MACE-MPA-0 (machine-learned potential) run on CuZnSr3O5 (space group Imm2) finished: formation energy = -2.16 eV/atom
PBEsol run on Ta2Si3Ge5 (space group R3m) finished: formation energy = 0.51 eV/atom